HSE06 run on K2TbNb5O15 in P4/mbm finished: theoretical density = 5.13 g/cm³, formation energy with respect to competing phases = 30 meV atom⁻¹
r²SCAN run on Na2AgBiS4 (sodium silver bismuth sulfide) in P-42c, ordered P-4 structure with 67% unlike-atom pairs finished: theoretical density = 3.711 g/cm³, mean NN distance = 2.553 Å, unit-cell edge length a = 6.229 Å, c = 11.33 Å
r²SCAN run on BaSrBiScO6 in R3 finished: theoretical density = 6.67 g/cm³, cohesive energy = 5.38 eV atom⁻¹
r2SCAN+rVV10 run on amorphous Sb16Sn9Se75 (remark: a learned potential made the glass) finished: mass per unit volume = 4.87 g/cm³
HSE06 run on K5AuAs2 (potassium gold arsenide) in R-3m finished: theoretical density = 3.471 g/cm³, mean NN distance = 3.090 Å, unit-cell edge length a = 5.732 Å, c = 27.36 Å, average distance from the As site to the atoms in its nearest-neighbour shell = 2.494 Å
r2SCAN+rVV10 run on SiC3 in I-42d finished: theoretical density = 3.38 g/cm³, formation energy with respect to competing phases = 470 meV atom⁻¹, cohesive energy = 6.68 eV atom⁻¹
r²SCAN run on Fe8GaGe (iron gallium germanide) in P4/m finished: theoretical density = 8.03 g/cm³, formation energy with respect to competing phases = 69 meV atom⁻¹, cohesive energy = 4.42 eV atom⁻¹, density of states at the Fermi energy = 0.65 per eV per atom
r²SCAN run on MgPt5Si (magnesium platinum silicide) in P4/mmm finished: theoretical density = 15.86 g/cm³, formation energy with respect to competing phases = 11 meV atom⁻¹, cohesive energy = 5.66 eV atom⁻¹, density of states at the Fermi energy = 0.60 per eV per atom
PBEsol run on ScCu5S (scandium copper sulfide) in P4/mmm finished: theoretical density = 6.716 g/cm³, mean NN distance = 2.492 Å, unit-cell edge length a = 3.683 Å, c = 7.194 Å, average distance from the Cu site to the atoms in its nearest-neighbour shell = 2.583 Å
r²SCAN run on Hf3Ru4Sb (hafnium ruthenium antimonide) in R-3m finished: theoretical density = 13.1 g/cm³
r2SCAN+U run on TiVO4 in C2/m finished: theoretical density = 3.84 g/cm³, formation energy with respect to competing phases = 5 meV atom⁻¹
r2SCAN+rVV10 run on BiO2 (bismuth oxide) in C2/c finished: theoretical density = 9.54 g/cm³, formation energy with respect to competing phases = -13 meV atom⁻¹, cohesive energy = 3.92 eV atom⁻¹
r2SCAN+U run on CoF3 (cobalt fluoride) in Pnma finished: theoretical density = 3.91 g/cm³, formation energy with respect to competing phases = -127 meV atom⁻¹ [experiment: CoF3 (phase not stated): density 3.88 g/cm³ (hexagonal crystals)]
r²SCAN run on Ta2RuAu in Pmma finished: theoretical density = 16.46 g/cm³, formation energy with respect to competing phases = 29 meV atom⁻¹, cohesive energy = 6.67 eV atom⁻¹, density of states at the Fermi energy = 0.42 per eV per atom
r²SCAN run on Ti0.45B0.32Ta0.23 amorphous alloy (remark: a learned potential made the glass) finished: mass per unit volume = 8.06 g/cm³
r²SCAN run on intermetallic FeCo6Al5 in Cmmm finished: theoretical density = 6.60 g/cm³, formation energy with respect to competing phases = 31 meV atom⁻¹, cohesive energy = 4.71 eV atom⁻¹, density of states at the Fermi energy = 0.31 per eV per atom
r2SCAN+rVV10 run on TlSc2InTe4 (thallium scandium indium telluride) in R-3m finished: theoretical density = 6.23 g/cm³, formation energy with respect to competing phases = 11 meV atom⁻¹, cohesive energy = 3.96 eV atom⁻¹, density of states at the Fermi energy = 0.07 per eV per atom
r²SCAN run on Sr6MgSn(BO3)6 in R-3 finished: theoretical density = 4.39 g/cm³, formation energy with respect to competing phases = 13 meV atom⁻¹, cohesive energy = 6.17 eV atom⁻¹
r2SCAN+rVV10 run on V2OS3 in C2/m finished: theoretical density = 3.35 g/cm³, formation energy with respect to competing phases = 98 meV atom⁻¹, cohesive energy = 5.03 eV atom⁻¹, density of states at the Fermi energy = 0.18 per eV per atom
r2SCAN+rVV10 run on a-Nb0.67Hf0.33O2.33 (remark: a learned potential made the glass) finished: density (d) = 5.830 g/cm³, Young's modulus (Y) = 96.912 GPa, average coordination number of the cations = 5.939, average bond length = 2.019 Å, formation energy per atom (E_form) = -3.109 eV atom⁻¹
r²SCAN run on HfTiC in C2/m finished: theoretical density = 8.82 g/cm³, formation energy with respect to competing phases = 73 meV atom⁻¹, cohesive energy = 6.94 eV atom⁻¹, density of states at the Fermi energy = 0.56 per eV per atom
r2SCAN+U run on GeMoO2 in P2/c finished: theoretical density = 6.15 g/cm³
r2SCAN+rVV10 run on RbAuTe in P63/mmc finished: theoretical density = 6.89 g/cm³, formation energy with respect to competing phases = -51 meV atom⁻¹, cohesive energy = 3.10 eV atom⁻¹, density of states at the Fermi energy = 0.02 per eV per atom
r2SCAN+rVV10 run on calcite-type AlBO3 in R-3c finished: theoretical density = 3.63 g/cm³, formation energy with respect to competing phases = -21 meV atom⁻¹, cohesive energy = 6.71 eV atom⁻¹